First-principles data

Ba2Ag2ZnO2Se2 in Cmce by DFT-r2SCAN → cell volume (36 atoms) 740.9 Å³, volume per atom 20.58 Å³
Ti2VPt in Ama2 by DFT-r2SCAN → cell volume V (16 atoms) 242.7 Å³, volume per atom 15.17 Å³